DFT results

| crystal | space group | case | theory | remark | result | measured |
|---|---|---|---|---|---|---|
| intermetallic WFe3Ir4 | C2/m | - | r²SCAN | - | electric field gradient Vzz at W -2.24 ×10²¹ V/m² | - |
| HfO2(111) (baddeleyite type)/Mo(110) interface | - | - | r2SCAN+rVV10 with HSE06 band edges | - | electron injection barrier 1.51 eV | - |
| KMgCl3 | P4/mbm | - | r²SCAN | - | E above hull 13 meV per atom; cohesive energy 3.50 eV atom⁻¹; density ρ 2.33 g/cc | KMgCl3 (phase not stated): density = 2.2 g/cm³ |
| strontium zinc arsenide SrZn2As2 | P-3m1 | p-type transport | HSE06 with spin–orbit coupling | - | maximum S²σ/τ at room temperature for abs(S) ≥ 100 μV/K 4.1 ×10¹⁰ W/(m K² s); maximum S²σ/τ at 600 K for abs(S) ≥ 100 μV/K 13 ×10¹⁰ W/(m K² s); maximum S²σ/τ at 900 K for abs(S) ≥ 100 μV/K 29 ×10¹⁰ W/(m K² s) | - |
| barium manganese tin selenide BaMnSn2Se4 | Cmcm | - | r2SCAN+rVV10 | - | abs(CQ) for Mn 4.20 MHz; highest NQR transition frequency for Mn 1.23 MHz; electric field gradient Vzz at Sn 2.95 ×10²¹ V/m²; asymmetry parameter of the electric field gradient at Sn 0.29 | - |
| Rb2PuSnTe4 | P2/m | - | r2SCAN+rVV10 | - | Rb 4p orbital occupancy per atom 6.0; centroid of the occupied Rb 4p PDOS (EF = 0) -11.55 eV; Pu 6d orbital occupancy per atom 2.2; Pu 5f orbital occupancy per atom 5.3; centroid of the occupied Pu 5f PDOS (EF = 0) -1.09 eV; Sn 5s orbital occupancy per atom 1.8 | - |
| Sn4SeS5 | C2/m | at 300 K | r2SCAN+rVV10 | metallic, and in good metals electrons carry most of the heat; the lattice part leaves out scattering by electrons, so may be too high | intragrain lattice thermal conductivity along a for a grain size of 100 nm 0.80 W/(m·K); grain-interior phonon thermal conductivity parallel to b at 100 nm grain size 2.0 W/(m·K); lattice thermal conductivity κL of an individual 100 nm crystallite along the c axis 0.54 W/(m·K) | - |
| manganese gallium oxide Mn3Ga2O8 | C2/m | - | HSE | - | electronic dielectric constant 4.64; optical index n 2.15; refractive index anisotropy (Δn) 0.215; sub-bandgap reflectance 0.134; electronic part of the polarisability (αel) 18.5 Å³ per formula unit | - |
| Ba2GaNbO6 | Fm-3m | - | r²SCAN | - | first-order pressure coefficient of the electronic gap 16.6 meV/GPa; calculated bandgap volume deformation potential αV -2.80 eV; calculated dE_g^dir/d ln V -2.66 eV; bulk modulus under hydrostatic loading 169 GPa | - |
| Ge2SiF8 | C2/m | - | r2SCAN+rVV10 | - | Bader volume averaged over Ge sites 16.7 Å^3; Bader volume averaged over Si sites 2.3 Å^3; Bader volume averaged over F sites 13.9 Å^3 | - |
| bismuth titanate (Bi4Ti3O12) | Cc | - | r²SCAN | - | conduction-band effective mass along c 0.91 m₀; b-axis electron effective mass 1.0 m₀ | - |
| Cd(BF4)Br | C2/m | - | r2SCAN+rVV10 | - | E above hull 66 meV per atom; cohesive energy 4.30 eV atom⁻¹; density ρ 4.12 g/cc | - |